DFT (LDA) gives monoclinic In2GaAl5N8 in Cm a unit cell volume of 366.9 Å³ and a number of formula units Z of 2.

r2SCAN+rVV10 gives hexagonal ZrBeSi in P63/mmc a unit cell volume (Z = 2) of 86.70 Å³.

EAM (force field) gives monoclinic Fe4Pt2Pd2Ni in C2/m (remark: doubtful: it relaxed to a cell whose proportions differ from the given one's by over 8%) a unit cell volume of 227.9 Å³ and a number of formula units Z of 2.

DFT (LDA) predicts that tetragonal RbCoC4O4 in I-4 has a unit cell volume of 304.6 Å³ and a number of formula units Z of 2.

DFT-PBEsol gives Mg4NSbBr2 in I-4m2 a unit cell volume (Z = 2) of 333.2 Å³.

DFT-r2SCAN predicts that AgZn2GaO4 in I-42m has a unit cell volume (Z = 2) of 201.9 Å³.

DFT (LDA) gives cubic CsNa2As in Fm-3m a unit cell volume (16 atoms) of 426.6 Å³.

DFT-PBEsol gives double perovskite Ba2CuWO6 a unit cell volume (Z = 2) of 264.8 Å³ and a volume per atom of 13.24 Å³.

DFT-r2SCAN gives CrB-type ScGa a unit cell volume of 159.3 Å³ and a number of atoms in the cell of 8.

DFT-r2SCAN gives tetragonal K2AgCaF6 in P4/mmm a unit cell volume of 167.7 Å³ and a number of atoms in the cell of 10.

PET-MAD-S 1.6 (machine-learned potential) gives Pd2GaSb in Pmn21 a unit cell volume (Z = 2) of 143.4 Å³ and a volume per atom of 17.93 Å³.

r2SCAN+U gives monoclinic yttrium manganate in P21/m a unit cell volume (10 atoms) of 112.2 Å³.